{"compound": "NbSiC2", "space_group": "P63mc", "method": "DFT (PBEsol)", "unit-cell volume [Å³]": 97.41, "number of atoms in the cell": 8}
{"compound": "TaPtAl", "space_group": "F-43m", "method": "DFT (LDA)", "unit-cell volume [Å³]": 212.0, "number of formula units Z": 4}
{"compound": "Au3Cu3Sn2", "space_group": "Pm", "method": "DFT (PBEsol)", "unit-cell volume [Å³]": 132.8, "number of formula units Z": 1, "volume per atom [Å³]": 16.60}
{"compound": "HfCuGe2", "space_group": "P4/nmm", "method": "DFT (r2SCAN)", "unit-cell volume [Å³]": 129.1, "number of atoms in the cell": 8, "volume per atom [Å³]": 16.14}
{"compound": "H2InI2Br3", "space_group": "P1", "method": "MACE-MPA-0+D3(BJ) (machine-learned potential)", "unit-cell volume [Å³]": 262.1, "number of atoms in the cell": 8}
{"compound": "Li3In3Sn5", "space_group": "P-43m", "method": "HSEsol", "unit-cell volume (11 atoms) [Å³]": 288.8, "volume per atom [Å³]": 26.25}
{"compound": "Sr2IrO4", "space_group": "I4/mmm", "method": "DFT (r2SCAN)", "unit-cell volume [Å³]": 193.8, "number of atoms in the cell": 14}
{"compound": "ZnAlAsS", "space_group": "R3m", "method": "DFT (PBEsol)", "unit-cell volume (hexagonal axes, 12 atoms) [Å³]": 252.8, "volume per atom [Å³]": 21.07}
{"compound": "Pd7Au", "space_group": "Fm-3m", "method": "WC", "unit-cell volume (Z = 4) [Å³]": 480.5}
{"compound": "HfZrSSe2Te", "space_group": "P1", "method": "HSE06+D3(BJ)", "unit-cell volume (12 atoms) [Å³]": 295.4, "volume per atom [Å³]": 24.62}
{"compound": "IrTeCl", "space_group": "P3m1", "method": "HSE06+D3(BJ)", "unit-cell volume [Å³]": 66.60, "number of formula units Z": 1}
{"compound": "K2NaMnF6", "space_group": "I4/mmm", "method": "MACE-MPA-0 (machine-learned potential)", "unit-cell volume [Å³]": 309.3, "number of atoms in the cell": 20}
{"compound": "NbRuRhAl", "space_group": "P4mm", "method": "OFR2", "unit-cell volume (Z = 1) [Å³]": 57.57}
{"compound": "WVSi2", "space_group": "Pmm2", "method": "PET-OMAD-S (machine-learned potential)", "unit-cell volume [Å³]": 54.97, "number of formula units Z": 1}
{"compound": "TiInC", "space_group": "P3m1", "method": "DFT (r2SCAN)", "unit-cell volume (6 atoms) [Å³]": 88.26}
{"compound": "Ru3Zn", "space_group": "I4/mmm", "method": "PET-OMat-S (machine-learned potential)", "unit-cell volume [Å³]": 110.7, "number of formula units Z": 2}
{"compound": "Ti2MoAl", "space_group": "P4/mmm", "method": "DFT (PBEsol)", "unit-cell volume (4 atoms) [Å³]": 62.69}
{"compound": "Mo4BeB3", "space_group": "I4/mcm", "method": "DFT (PBE)", "unit-cell volume (Z = 4) [Å³]": 348.8}
{"compound": "KMo4C14S8", "space_group": "P3", "method": "DFT (r2SCAN)", "unit-cell volume [Å³]": 438.8, "number of atoms in the cell": 27, "volume per atom [Å³]": 16.25}
{"compound": "GeSbTe3", "space_group": "R3m", "method": "r²SCAN+rVV10", "unit-cell volume (hexagonal axes, Z = 3) [Å³]": 452.4, "volume per atom [Å³]": 30.16}
{"compound": "Ba5CaGa2O2", "space_group": "I4/mmm", "method": "r²SCAN+D4", "unit-cell volume [Å³]": 600.3, "number of atoms in the cell": 20}
{"compound": "Rb3TaSe4", "space_group": "I-43m", "method": "DFT (PBE)", "unit-cell volume [Å³]": 605.0, "number of formula units Z": 2, "volume per atom [Å³]": 37.81}
{"compound": "Ca4Cl5F3", "space_group": "Pm", "method": "DFT (r2SCAN)", "unit-cell volume (Z = 1) [Å³]": 235.4, "volume per atom [Å³]": 19.62}
{"compound": "In4Al3GaP8", "space_group": "P3m1", "method": "MACE-MPA-0 (machine-learned potential)", "unit-cell volume [Å³]": 377.3, "number of formula units Z": 1}
{"compound": "In6As5Sb", "space_group": "P3m1", "method": "DFT (r2SCAN)", "unit-cell volume (12 atoms) [Å³]": 355.4}
{"compound": "Zr3Ge4", "space_group": "Cmcm", "method": "DFT (PBEsol)", "unit-cell volume [Å³]": 511.6, "number of formula units Z": 4, "volume per atom [Å³]": 18.27}
{"compound": "HfH2Te2", "space_group": "C2/m", "method": "r²SCAN+D3(BJ)", "remark": "doubtful", "unit-cell volume [Å³]": 249.8, "number of atoms in the cell": 10}
{"compound": "cubic YOF", "space_group": "F-43m", "method": "r²SCAN+D4", "unit-cell volume [Å³]": 155.0, "number of atoms in the cell": 12}
{"compound": "AlPS4", "space_group": "P222", "method": "PBE+D3(BJ)", "unit-cell volume (Z = 2) [Å³]": 292.7}
{"compound": "Zr2SnS6", "space_group": "C2/m", "method": "r²SCAN+D3(BJ)", "unit-cell volume [Å³]": 414.0, "number of atoms in the cell": 18}
{"compound": "Ti3Mo2", "space_group": "R-3m", "method": "DFT (LDA)", "unit-cell volume (hexagonal axes) [Å³]": 229.2, "number of atoms in the cell": 15}
{"compound": "Li2Ga", "space_group": "Cmcm", "method": "DFT (r2SCAN)", "remark": "doubtful", "unit-cell volume [Å³]": 181.2, "number of formula units Z": 4}